Computed values

| compound | symmetry | functional | E_coh [eV atom⁻¹] | density of states at the Fermi level [per eV per atom] | band value of the electronic specific heat coefficient [mJ/(mol K²)] | crystallographic density Dx [g cm⁻³] | formation energy E_f calculated with spin–orbit coupling (SOC) [eV atom⁻¹] |
|---|---|---|---|---|---|---|---|
| CrCoPt2 | P4/mmm, tetragonal | r2SCAN meta-GGA | 5.17 | 0.59 | 5.56 | 14.92 | -0.267 |
| MgIn2Sn | P4/mmm, tetragonal | r2SCAN meta-GGA | 2.46 | 0.45 | 4.28 | 6.26 | -0.019 |